Simulation summary

Compound; Space group; Functional; Remark; Result
bilayer SnBi2Se4; -; r2SCAN+rVV10; this method failed a lab check: work of separation; work of separation 0.302 J/m²
Zr-Rh-Au compound ZrRh2Au; P4/mmm; r2SCAN meta-GGA; -; "elastic constant (C11) 304 GPa; elastic constant (C12) 157 GPa; elastic constant (C13) 164 GPa; elastic constant (C33) 311 GPa; elastic constant (C44) 122 GPa; elastic constant (C66) 120 GPa"